Simulation summary

DFT-r2SCAN predicts that BiSnPd2La (space group P4/nmm) has an optical dielectric constant (real part, 633 nm) of -0.66 and an imaginary permittivity ε″ at 633 nm of 16.
DFT-r2SCAN gives Co2La5B6 (space group R-3m) an optical dielectric constant (real part, 633 nm) of 7.6 and an imaginary permittivity ε″ at 633 nm of 31.
DFT-r2SCAN predicts that RhZr2 (space group I4/mcm) has an optical dielectric constant (real part, 633 nm) of 0.57 and an imaginary permittivity ε″ at 633 nm of 26.
DFT-r2SCAN gives BaIrCuGa (space group R3m) an optical dielectric constant (real part, 633 nm) of -3.2 and an imaginary permittivity ε″ at 633 nm of 13.
DFT-r2SCAN gives ZnSrSi (space group P63/mmc) an optical dielectric constant (real part, 633 nm) of 5.8 and an imaginary permittivity ε″ at 633 nm of 20.
DFT-r2SCAN gives Ru2TaSc (space group Fm-3m) an optical dielectric constant (real part, 633 nm) of 7.3 and an imaginary permittivity ε″ at 633 nm of 23.
DFT-r2SCAN predicts that LaRuRhB2 (space group F222) has an optical dielectric constant (real part, 633 nm) of 13 and an imaginary permittivity ε″ at 633 nm of 17.
DFT-r2SCAN gives Ru3CrSc2 (space group P63/mmc) an optical dielectric constant (real part, 633 nm) of -7.8 and an imaginary permittivity ε″ at 633 nm of 32.
DFT-r2SCAN predicts that AlCu4La2Si3 (space group P-4m2) has an optical dielectric constant (real part, 633 nm) of 3.0 and an imaginary permittivity ε″ at 633 nm of 16.
DFT-r2SCAN gives SnAg2Sr3 (space group Cmmm) an optical dielectric constant (real part, 633 nm) of -4.8 and an imaginary permittivity ε″ at 633 nm of 9.3.
DFT-r2SCAN predicts that IrCoTiHf (space group F-43m) has an optical dielectric constant (real part, 633 nm) of 9.3 and an imaginary permittivity ε″ at 633 nm of 14.
DFT-r2SCAN gives Ga2Ni6Nd3 (space group Im-3m) an optical dielectric constant (real part, 633 nm) of -15 and an imaginary permittivity ε″ at 633 nm of 26.
DFT-r2SCAN predicts that CuRh5Y2Si2 (space group P4/mbm) has an optical dielectric constant (real part, 633 nm) of -5.3 and an imaginary permittivity ε″ at 633 nm of 26.
r2SCAN+rVV10 gives Sr3Pd2Sb4 (space group C2/m) an optical dielectric constant (real part, 633 nm) of -1.5 and an imaginary permittivity ε″ at 633 nm of 13.
DFT-r2SCAN predicts that Ga4RhCa (space group Pmma) has an optical dielectric constant (real part, 633 nm) of 5.7 and an imaginary permittivity ε″ at 633 nm of 35.
DFT-r2SCAN predicts that Y6AuS5 (space group C2/m) has an optical dielectric constant (real part, 633 nm) of -7.7 and an imaginary permittivity ε″ at 633 nm of 12.
DFT-r2SCAN predicts that Al11Re4 (space group P-1) has an optical dielectric constant (real part, 633 nm) of 22 and an imaginary permittivity ε″ at 633 nm of 10.
DFT-r2SCAN gives Pt3OsTh2Si4 (space group P-4m2) an optical dielectric constant (real part, 633 nm) of 13 and an imaginary permittivity ε″ at 633 nm of 22.
DFT-r2SCAN gives NiCa2Ge2 (space group C2/m) an optical dielectric constant (real part, 633 nm) of 5.0 and an imaginary permittivity ε″ at 633 nm of 16.
DFT-r2SCAN predicts that In3CuSc3Si2 (space group P-62m) has an optical dielectric constant (real part, 633 nm) of 1.6 and an imaginary permittivity ε″ at 633 nm of 24.
DFT-r2SCAN predicts that GaV8 (space group Fmmm) has an optical dielectric constant (real part, 633 nm) of 0.42 and an imaginary permittivity ε″ at 633 nm of 25.
DFT-r2SCAN gives PaCuSi (space group P63/mmc) an optical dielectric constant (real part, 633 nm) of 1.8 and an imaginary permittivity ε″ at 633 nm of 23.
DFT-r2SCAN gives Ni3Fe2La (space group P6/mmm) an optical dielectric constant (real part, 633 nm) of -2.7 and an imaginary permittivity ε″ at 633 nm of 25.
DFT-r2SCAN predicts that AuPd4W (space group Pmmm) has an optical dielectric constant (real part, 633 nm) of -4.3 and an imaginary permittivity ε″ at 633 nm of 31.